Calculated properties

Within DFT (LDA), a freestanding sheet of ZnMg2Cl6 (space group C2/m) (1 layer thick) is found to have a heat of formation of -1.75 eV/atom. Within WC, Cu2TaTi (space group Fm-3m) (remark: doubtful: it includes the strain energy of another functional's geometry) is found to have a heat of formation of 0.08 eV/atom. Within DFT (r2SCAN), TiGeO4 (space group I-4m2) is found to have a heat of formation of -2.52 eV/atom. Within DFT (r2SCAN), Ba5B3O9Cl (space group C2221) is found to have a heat of formation of -3.05 eV/atom. ordered NaI0.6Br0.4 (space group Immm) was studied in r2SCAN+rVV10, where its heat of formation equals -1.59 eV/atom. Within DFT-PBE, ZnAgPS4 (space group I-4) (remark: doubtful: it includes the strain energy of another functional's geometry) is found to have a heat of formation of -0.36 eV/atom. CaThAs2 (space group R-3m) was studied in r2SCAN+rVV10, where its heat of formation equals -1.60 eV/atom. Within DFT (r2SCAN), CrK2Cl4 (space group P21/c) is found to have a heat of formation of -1.90 eV/atom. Experimentally, CrK2Cl4 (phase not stated) has a formation enthalpy of -1.881 eV/atom. NbCuTl2Se4 (space group Fddd) was studied in r2SCAN+rVV10, where its heat of formation equals -0.62 eV/atom. Within r2SCAN+rVV10, TeCl4 (space group I41/amd) is found to have a heat of formation of -0.65 eV/atom. Experiment gives TeCl4 (C2/c) a formation enthalpy of -0.6712 eV/atom (298.15 K). Cr2SeBr3 (space group Cc) was studied in r2SCAN+rVV10, where its heat of formation equals -0.94 eV/atom. Within DFT-PBE, GaAl2N3 (space group I-4m2) is found to have a heat of formation of -1.12 eV/atom.